Computed values

Within r2SCAN meta-GGA, CdLa2O4 in C2/m, #12 is found to have a field gradient Vzz (Cd) of -25.7 ×10²¹ V/m² and a field gradient's asymmetry (Cd) of 0.16.

Cu2BaSi in Cmcm, #63 was studied in r2SCAN meta-GGA, where its field gradient Vzz (Ba) equals 18.6 ×10²¹ V/m², its field gradient's asymmetry (Ba) equals 0.93, its quadrupole coupling size (Ba) equals 106 MHz, its highest NQR line (Ba) equals 60.2 MHz, its field gradient Vzz (Cu) equals 3.78 ×10²¹ V/m² and its field gradient's asymmetry (Cu) equals 0.24.

Within r2SCAN meta-GGA, K2InCl5·H2O in Pnma, #62 is found to have a field gradient Vzz (K) of 0.90 ×10²¹ V/m², a field gradient's asymmetry (K) of 0.39, a quadrupole coupling size (K) of 1.31 MHz, a highest NQR line (K) of 0.673 MHz, a field gradient Vzz (In) of -0.94 ×10²¹ V/m² and a field gradient's asymmetry (In) of 0.19.

InAg4Ba in F-43m, #216 was studied in r2SCAN meta-GGA, where its field gradient Vzz (Ba) equals 0.00 ×10²¹ V/m², its field gradient Vzz (Ag) equals -8.52 ×10²¹ V/m², its field gradient's asymmetry (Ag) equals 0.00 and its field gradient Vzz (In) equals 0.00 ×10²¹ V/m².

Within r2SCAN meta-GGA, Pd14RhSb in Amm2, #38 is found to have a field gradient Vzz (Rh) of 2.06 ×10²¹ V/m², a field gradient's asymmetry (Rh) of 0.46, a field gradient Vzz (Sb) of 2.85 ×10²¹ V/m², a field gradient's asymmetry (Sb) of 0.97, a quadrupole coupling size (Sb) of 37.4 MHz and a highest NQR line (Sb) of 9.93 MHz.

HgZnTe2 in Pmc21 was studied in r2SCAN+rVV10, where its field gradient Vzz (Zn) equals 0.77 ×10²¹ V/m², its field gradient's asymmetry (Zn) equals 0.20, its quadrupole coupling size (Zn) equals 2.27 MHz and its highest NQR line (Zn) equals 0.675 MHz.

Be3Pd2Rh in P4/mmm, #123 was studied in r2SCAN meta-GGA, where its field gradient Vzz (Rh) equals 3.94 ×10²¹ V/m², its field gradient's asymmetry (Rh) equals 0.00, its field gradient Vzz (Pd) equals -2.41 ×10²¹ V/m², its field gradient's asymmetry (Pd) equals 0.00, its quadrupole coupling size (Pd) equals 38.4 MHz and its highest NQR line (Pd) equals 11.5 MHz.

Within r2SCAN meta-GGA, Ti3FeCo2 in P4/mmm is found to have a field gradient Vzz (Fe) of 0.63 ×10²¹ V/m², a field gradient's asymmetry (Fe) of 0.00, a field gradient Vzz (Co) of -0.31 ×10²¹ V/m², a field gradient's asymmetry (Co) of 0.00, a quadrupole coupling size (Co) of 3.11 MHz and a highest NQR line (Co) of 0.666 MHz.

Within r2SCAN meta-GGA, Pb3Zr2TiO9 in Cm is found to have a field gradient Vzz (Zr) of 3.27 ×10²¹ V/m², a field gradient's asymmetry (Zr) of 0.38, a quadrupole coupling size (Zr) of 13.9 MHz, a highest NQR line (Zr) of 4.07 MHz, a field gradient Vzz (Ti) of 2.62 ×10²¹ V/m² and a field gradient's asymmetry (Ti) of 0.08.

Within r2SCAN meta-GGA, Pd6RhTa2 in C2/m, #12 is found to have a field gradient Vzz (Ta) of 3.26 ×10²¹ V/m², a field gradient's asymmetry (Ta) of 0.80, a quadrupole coupling size (Ta) of 250 MHz, a highest NQR line (Ta) of 49.8 MHz, a field gradient Vzz (Rh) of -10.4 ×10²¹ V/m² and a field gradient's asymmetry (Rh) of 0.36.

InScBi2O6 in R3, #146 was studied in r2SCAN meta-GGA, where its field gradient Vzz (Sc) equals 2.38 ×10²¹ V/m², its field gradient's asymmetry (Sc) equals 0.00, its quadrupole coupling size (Sc) equals 12.7 MHz, its highest NQR line (Sc) equals 2.72 MHz, its field gradient Vzz (In) equals 5.53 ×10²¹ V/m² and its field gradient's asymmetry (In) equals 0.00.

Nb4Fe2N in Fd-3m was studied in r2SCAN meta-GGA, where its field gradient Vzz (Fe) equals -2.17 ×10²¹ V/m², its field gradient's asymmetry (Fe) equals 0.00, its field gradient Vzz (N) equals 0.27 ×10²¹ V/m², its field gradient's asymmetry (N) equals 0.00, its quadrupole coupling size (N) equals 0.136 MHz and its highest NQR line (N) equals 0.102 MHz.

Within r2SCAN+U, SnMoF5 in C2/c is found to have a field gradient Vzz (Sn) of -15.7 ×10²¹ V/m², a field gradient's asymmetry (Sn) of 0.61, a field gradient Vzz (Mo) of -4.42 ×10²¹ V/m², a field gradient's asymmetry (Mo) of 0.21, a quadrupole coupling size (Mo) of 2.35 MHz and a highest NQR line (Mo) of 0.699 MHz.

Y2MgNi2 in Immm was studied in r2SCAN meta-GGA, where its field gradient Vzz (Y) equals 2.83 ×10²¹ V/m², its field gradient's asymmetry (Y) equals 0.03, its field gradient Vzz (Mg) equals 2.31 ×10²¹ V/m², its field gradient's asymmetry (Mg) equals 0.33, its quadrupole coupling size (Mg) equals 11.1 MHz and its highest NQR line (Mg) equals 3.26 MHz.

RhLa4PSe2 in P2/m, #10 was studied in r2SCAN+rVV10, where its field gradient Vzz (Rh) equals 10.1 ×10²¹ V/m², its field gradient's asymmetry (Rh) equals 0.01, its field gradient Vzz (P) equals -1.19 ×10²¹ V/m² and its field gradient's asymmetry (P) equals 0.88.

Na3CoN6O12 in R-3, #148 was studied in r2SCAN+U, where its field gradient Vzz (Co) equals 1.36 ×10²¹ V/m², its field gradient's asymmetry (Co) equals 0.00, its quadrupole coupling size (Co) equals 13.8 MHz, its highest NQR line (Co) equals 2.96 MHz, its field gradient Vzz (N) equals -7.56 ×10²¹ V/m² and its field gradient's asymmetry (N) equals 0.20.